hexagonal In3 Ru1 Y10 [P6$_{3}$/mmc, #194]
functional: r2SCAN
maximum ρλ over the transport axes: 77.3 ×10⁻¹⁶ Ω m²